First-principles data

orthorhombic Sr-Pd-Sn compound Sr$_{3}$Pd$_{2}$Sn$_{2}$ [Pbcm] / r²SCAN / DOS(E$_{F}$) 0.36 per eV per atom
orthorhombic Ti-Pb compound Ti$_{2}$Pb [Cmcm] / r²SCAN / density ρ 8.800 g/cm3 / avg. NN distance r$_{NN}$ 2.890 Å / unit-cell parameter a 3.635 Å / lattice parameter b 13.91 Å / lattice constant c 4.521 Å / average distance from the Pb site to its 12 nearest neighbors 3.056 Å
cubic nickel diphosphide, C$_{\mathrm{i}}$ / r²SCAN / ΔV$_{rel}$(C_i) 11.4 Å3 / net cell magnetic moment change ΔM for one added C atom 0.00 μB
monoclinic BaMnTaO$_{5}$ (barium manganese tantalum oxide) [C2/m] / r2SCAN+U / volume per atom 12.8 Å^3/atom
wurtzite zinc oxide [P6$_{3}$mc], nearest-neighbor Na$_{\mathrm{Zn}}$–Si$_{\mathrm{Zn}}$ pair / PBE0 (remark: a level of Na_Zn may be missing) / binding energy (Na$_{\mathrm{Zn}}$′ + Si$_{\mathrm{Zn}}^{••}$ -> (Na$_{\mathrm{Zn}}$–Si$_{\mathrm{Zn}}$)$^{•}$, > 0 is attractive) 1.14 eV
monoclinic Na$_{2}$YAsO$_{4}$ [P2/m] / optB88-vdW / calculated band gap 1.51 eV
CaIn2TiO6 [R3] / r²SCAN / electron effective mass m* 0.49 m_e
orthorhombic CsCmMo$_{2}$O$_{8}$ [Pccm] / r²SCAN / average net Bader charge per Cs atom 0.92 e / mean net atomic charge of curium from Bader analysis 2.25 e / average net Bader charge per Mo atom 2.73 e / average net Bader charge per O atom -1.08 e